Bi2ZrS5 [Cmcm] / HSE06 / theoretical E$_g$^dir 2.03 eV / theoretical E$_{gap}$ with SO coupling 1.38 eV / theoretical smallest same-k valence-to-conduction gap with SOC 1.56 eV
In$_2$Al$_2$As$_3$Sb [R3m, #160], uniaxial [1$\bar{1}$00] strain of +3%, laterally clamped / rev-vdW-DF2 / strain energy 6.387 meV per atom / uniaxial tensile stress (negative in compression) 2.483 GPa
Zn$_2$AuGaTe$_4$ [I$\bar{4}$2m, #121] / r²SCAN+rVV10 / conduction-band effective mass parallel to the ab plane 0.077 m_0 / electron effective mass along c 0.081 m_0
SrMnGe [P4/nmm], at 300 K / r²SCAN+rVV10 / lattice thermal conductivity (k$_L$) 6.5 W/(m K) / κ$_{lat}$ without phonon-isotope scattering 6.7 W/(m K) / polycrystalline lattice thermal conductivity (100 nm grain size) 4.7 W/(m K) / lattice heat diffusivity 3.9 mm²/s / isochoric heat capacity per unit volume 1.68 MJ/(m³ K) / heat-capacity-weighted phonon–phonon linewidth in per cent of frequency 0.75
C$_2$H$_4$K$_2$N$_2$O$_5$ [P2$_1$/c, #14] / r²SCAN+rVV10 / m*$_{DOS}$,h 15 m_0 / valence band effective density of states N$_v$ at 300 K 1.4e+21 cm⁻³ / VB1–VB2 splitting 0.00 eV
HfTiSi4O12 [C2] / HSE06 / theoretical E$_g$ 5.31 eV
chalcopyrite-type CuPN$_2$(101)/cubic BP(100) / r²SCAN+rVV10 / shortest nearest-neighbour distance across the interface 1.36 Å / interface dipole 0.41 eV
Bi2MgSe4 [Fd-3m] / r²SCAN+rVV10 / first-order pressure coefficient of the electronic gap 9.9 meV/GPa / theoretical change in band gap per unit volumetric strain -0.54 eV / theoretical slope of the minimum direct gap vs. ln(V/V$_0$) -1.62 eV / modulus of hydrostatic compression 54.0 GPa
K$_3$AgH$_4$ [Imm2, #44] / HSE06 / ΔH$_f$ -0.10 eV/atom
BiTe$_4$I [P3m1, #156], temperature: 600, bands: hse06, carriers: holes, doping: 19 / strained cells' levels (r²SCAN, without spin-orbit coupling) / valence-band deformation potential 2.4 eV
NaBS2O8 [P2/c], F on O's site, site 4g at 0.16 0.15 0.99 / r²SCAN with HSE06 band edges / emission bandwidth at 300 K for electron capture by a center of charge 0 1.00 eV
ScPt$_3$B [Pma2, #28] / r²SCAN / magnetic moment per atom 0.00 μ_B/atom